Simulation summary

- tetragonal AlIn3AgPt (space group No. 129): r2SCAN unit cell volume 258.0 Å³, number of formula units Z 2
- tetragonal Al2Mg6Sr (space group No. 123): OFR2 unit-cell volume 213.9 Å³, number of formula units Z 1
- tetragonal LiSi (space group No. 88): r2SCAN unit-cell volume 497.9 Å³, number of atoms in the cell 32
- hexagonal Cr3MoMg2C2 (space group No. 194): r2SCAN unit cell volume (Z = 4) 427.8 Å³
- CoNi3Ag4 (space group R3m): PET-OMat-S (machine-learned potential) cell volume (hexagonal axes) 344.1 Å³, number of atoms in the cell 24
- B19 TiNi (space group Pmma): PET-OMAD-S (machine-learned potential) (remark: doubtful: it relaxed to a cell whose proportions differ from the given one's by over 8%) cell volume (4 atoms) 51.89 Å³, volume per atom 12.97 Å³
- tetragonal Co9YSi2 (space group No. 141): r2SCAN unit-cell volume 586.6 Å³, number of formula units Z 4, volume per atom 12.22 Å³
- 1T-VSe2: r2SCAN+D3(BJ) unit-cell volume 60.93 Å³, number of atoms in the cell 3, volume per atom 20.31 Å³